DFT results

With r2SCAN+rVV10, we obtain for formicaite (C2H2CaO4) an elastic constant (C11) of 115 GPa, an elastic constant (C12) of 10.9 GPa, an elastic constant (C13) of 20.9 GPa, an elastic constant (C33) of 36.9 GPa, an elastic constant (C44) of 7.2 GPa and an elastic constant (C66) of 3.7 GPa.
With r2SCAN+SOC, we obtain for conduction-band electrons in tetragonal CsKNa2Li12Si4O16 in No. 87 a Seebeck coefficient at 900 K (doping 1e+18 per cm³) of -559 μV/K, a Seebeck coefficient at 900 K (doping 1e+19 per cm³) of -362 μV/K and a Seebeck coefficient at 900 K (doping 1e+20 per cm³) of -176 μV/K.
With r2SCAN, we obtain for BaSrPdO3 in Imm2 a distance to the next valence band of 0.08 eV.
With LDA (VWN), we obtain for tetragonal NbCo2Cu in No. 123 (at the lattice parameters of NbRh2Cu) a density of states within about 0.2 eV of the Fermi level of 0.277 states/eV per atom, a mean Fermi velocity of 3.402 10⁵ m/s and a largest spin moment on one atom of 0.000 μB.